First-principles data

crystal & space group & method & result \\
\hline
ZrIn2Al & P4/mmm & r2SCAN meta-GGA & aluminum 3p occupation number per atom 2.0; normalized first moment of the occupied Al 3p projected density of states about E$_{F}$ -3.80 eV \\
V$_{2}$MoGe & No. 131 & r2SCAN meta-GGA & vanadium 3d occupation number per atom 4.0; normalized first moment of the occupied V 3d projected density of states about E$_{F}$ -1.48 eV; molybdenum 4d occupation number per atom 5.4; normalized first moment of the occupied Mo 4d projected density of states about E$_{F}$ -2.54 eV; germanium 4s occupation number per atom 1.3; normalized first moment of the occupied Ge 4s projected density of states about E$_{F}$ -9.70 eV \\
YbRu2Ge2 & I4/mmm & r2SCAN meta-GGA & ytterbium 5d occupation number per atom 1.7; normalized first moment of the occupied Yb 5d projected density of states about E$_{F}$ -3.93 eV; ytterbium 4f occupation number per atom 13.6; normalized first moment of the occupied Yb 4f projected density of states about E$_{F}$ -0.63 eV; ruthenium 4d occupation number per atom 7.5; normalized first moment of the occupied Ru 4d projected density of states about E$_{F}$ -2.17 eV \\
BaAg$_{2}$GeSe$_{2}$S$_{2}$ & No. 5 & r2SCAN+rVV10 & germanium 4p occupation number per atom 2.2; selenium 4p occupation number per atom 4.8; DOS-weighted average of E − E$_{VBM}$ over occupied Se 4p states -3.27 eV; sulfur 3p occupation number per atom 4.9; DOS-weighted average of E − E$_{VBM}$ over occupied S 3p states -3.67 eV \\
MgZnNiTi$_{3}$O$_{9}$ & No. 143 & r2SCAN+U & oxygen 2p occupation number per atom 5.1; DOS-weighted average of E − E$_{VBM}$ over occupied O 2p states -2.47 eV \\
Nb$_{4}$SiSb$_{2}$ & No. 140 & r2SCAN meta-GGA & antimony 5p occupation number per atom 3.4; normalized first moment of the occupied Sb 5p projected density of states about E$_{F}$ -3.63 eV \\
Pd$_{8}$AsTe$_{2}$ & No. 12 & r2SCAN meta-GGA & tellurium 5s occupation number per atom 1.7; normalized first moment of the occupied Te 5s projected density of states about E$_{F}$ -12.84 eV; tellurium 5p occupation number per atom 4.0; normalized first moment of the occupied Te 5p projected density of states about E$_{F}$ -5.17 eV \\
CaPd$_{3}$Ge & No. 99 & r2SCAN meta-GGA & palladium 4d occupation number per atom 9.4; normalized first moment of the occupied Pd 4d projected density of states about E$_{F}$ -3.14 eV; germanium 4s occupation number per atom 1.5; normalized first moment of the occupied Ge 4s projected density of states about E$_{F}$ -9.25 eV; germanium 4p occupation number per atom 2.9; normalized first moment of the occupied Ge 4p projected density of states about E$_{F}$ -3.60 eV \\